When CsRb2AuF4 (Imm2) is calculated with DFT (PBEsol), the lowest q = 0 optical phonon frequency ν_opt (minus sign if imaginary) is -178.6 1/cm.